Mn3Pd9Ga3Al in P4/mmm | r2SCAN | volume 15 Å³/atom
PbNiCo3O8 in C2/m, No. 12 | r²SCAN+U | nearest neighbours (Co–O) 1.85 Å | nearest neighbours (Ni–O) 2.02 Å | nearest neighbours (Pb–O) 2.21 Å